Simulation summary

GAM run on Ti₅Pb (#10) finished: cell volume V (6 atoms) = 110.8 Å³
DFT-r2SCAN run on ScZrAl (I4mm) finished: volume of the conventional unit cell = 125.8 Å³, number of formula units Z = 2, volume per atom = 20.96 Å³
DFT-r2SCAN run on Zr₂Cd (#139) finished: cell volume (Z = 2) = 133.4 Å³
DFT-r2SCAN run on Sr₂AuZn₄Ge₃ (#115) finished: unit cell volume (Z = 1) = 202.1 Å³, volume per atom = 20.21 Å³
PBE+U run on K2V8O17 (C2/m) finished: unit cell volume = 720.9 Å³, number of formula units Z = 2
r²SCAN+U run on SrCo₃O₆ (#163) finished: unit cell volume = 239.8 Å³, number of atoms in the cell = 20
r²SCAN-L run on ZrSi2 (Cmcm) finished: cell volume = 201.6 Å³, number of atoms in the cell = 12
DFT-r2SCAN run on Al₂BAs₃ (#156) finished: volume of the unit cell = 238.5 Å³, number of atoms in the cell = 12
r²SCAN+SOC run on AlB2-type TiB₂ finished: cell volume (Z = 1) = 25.53 Å³, volume per atom = 8.511 Å³
DFT-r2SCAN run on Nb₃Ir₂PdZnIn₂ (#38) finished: unit cell volume = 301.3 Å³, number of formula units Z = 2
rigid-ion Morse (force field) run on ZnO (#156) finished: unit cell volume = 139.7 Å³, number of formula units Z = 6, volume per atom = 11.65 Å³
SCAN run on C (Fd-3m) finished: unit cell volume (8 atoms) = 44.80 Å³, volume per atom = 5.600 Å³
DFT-r2SCAN run on BaPt₃Ga₂ (#191) finished: unit cell volume (6 atoms) = 114.5 Å³
r²SCAN+rVV10 run on C40H28N2NiO6 (P-1) finished: volume of the unit cell (Z = 1) = 724.6 Å³
DFT-PBEsol run on K₂Te₅ (#12) finished: conventional cell volume (Z = 2) = 503.4 Å³
DFT-r2SCAN run on LiCuV₄O₁₂ (#5) finished: unit cell volume (Z = 2) = 465.5 Å³